CaSc2TiO6 in R3, Ti vacancy by r2SCAN with HSE06 band edges => E_ZPL (electron capture, initial charge -3) 3.01 eV, relaxation energy for electron capture in charge state -3 1.05 eV, mean phonon energy E_ph for capture of an electron by the -3 charge state 54 meV, S (Huang–Rhys, lower bound) for e⁻ capture at q = -3 19.5, classical barrier for nonradiative electron capture in the -3 charge state 0.92 eV, photoluminescence peak energy for radiative recombination of a conduction-band electron with the defect in charge state -3 1.96 eV
tetragonal MgAs4 in #92, substitutional oxygen impurity at the arsenic site, site 8b, x/a = 0.02, y/b = 0.9, z/c = 0.13 by r2SCAN with HSE06 band edges => E_ZPL (electron capture, initial charge 0) 0.76 eV, relaxation energy for electron capture in charge state 0 0.19 eV, mean phonon energy E_ph for capture of an electron by the 0 charge state 22 meV, S (Huang–Rhys, lower bound) for e⁻ capture at q = 0 8.5, classical barrier for nonradiative electron capture in the 0 charge state 0.44 eV, photoluminescence peak energy for radiative recombination of a conduction-band electron with the defect in charge state 0 0.57 eV